Calculated properties

Formula & Space group & Method & Result \\
\hline
ordered Mg₀.₅Cd₀.₅Se & #156 & DFT-LDA & volume of the conventional unit cell (4 atoms) 105.0 Å³ \\
CaPtSiN & P4/nmm & DFT-LDA & unit cell volume (8 atoms) 123.4 Å³; volume per atom 15.42 Å³ \\
SbSe₂ & #12 & r2SCAN+rVV10 & cell volume V 352.3 Å³; number of atoms in the cell 12 \\
PbY₂I₂ & #164 & r2SCAN+rVV10 & unit cell volume 178.0 Å³; number of formula units Z 1 \\